Task: estimate the HSE06 result for C15H15NO in P21.
Answer: computed least direct gap 5.37 eV and computed band gap with spin-orbit coupling 5.27 eV

Q: What does r²SCAN+rVV10 give for K2BeVSe4 in Fddd?
A: The field gradient's asymmetry (V) is 0.14, the quadrupole coupling size (V) is 4.43 MHz, the highest NQR line (V) is 0.947 MHz, the field gradient Vzz (Se) is 5.49 ×10²¹ V/m² and the field gradient's asymmetry (Se) is 0.58.